DFT results

Ga2Te5 in I4/m by PET-OMat-S+D3(BJ) (machine-learned potential) -> conventional cell volume 424.1 Å³, number of atoms in the cell 14
Li3Cr2PaSe6 in C2/m by DFT (r2SCAN) -> conventional cell volume 493.2 Å³, number of formula units Z 2
NbPtS4 in P2/m by DFT-LDA -> conventional cell volume 108.2 Å³, number of atoms in the cell 6, volume per atom 18.04 Å³
CaGaAlSe4 in I-4 by DFT (r2SCAN) -> conventional cell volume 372.0 Å³, number of atoms in the cell 14
TiCu3Al4 in P4/mmm by DFT (r2SCAN) -> conventional cell volume (Z = 1) 110.3 Å³
Si4GeSn3 in R3 by MACE-MPA-0 (machine-learned potential) -> conventional cell volume (hexagonal axes) 569.8 Å³, number of atoms in the cell 24
IrRh2Pt in P4/mmm by DFT (PBEsol) -> conventional cell volume 56.03 Å³, number of atoms in the cell 4
BiGa15N16 in P3m1 by r2SCANh -> conventional cell volume 376.0 Å³, number of atoms in the cell 32
Ti2Ni3 in Cmcm by DFT (PBEsol) -> conventional cell volume (20 atoms) 248.3 Å³
Mg6SnO8 in P4332 by hybrid DFT (HSE06) -> conventional cell volume 613.2 Å³, number of atoms in the cell 60, volume per atom 10.22 Å³
Cu3Nb4S8 in P2/m by r2SCAN+rVV10 -> conventional cell volume (Z = 1) 241.1 Å³
SnSi2 in I4/mmm by GFN1-xTB (tight binding) -> conventional cell volume (Z = 2) 100.4 Å³